| Compound | Case | Functional | Remark | Effective density of states (300 K) [×10¹⁹ per cm³] | Modelled thermopower at 300 K for a carrier density of 1 × 10¹⁸ cm⁻³ [μV/K] | Modeled (S²σ)_max at 300 K [μW/(cm K²)] | High-frequency relative permittivity | Static dielectric constant ε0 | High-energy cut-off of the phonon spectrum [meV] |
|---|---|---|---|---|---|---|---|---|---|
| alpha-tin selenide | p-type conduction | PBEsol on HSE06 bands + spin-orbit coupling | The mobility isn't shown to be converged with the carriers' mesh of wavevectors; Its two meshes differ by a factor of 1.5 or more, so the mobility and what follows from it may be far off | 2.5 | 460 | 21 | 15.5 | 31.3 | 23 |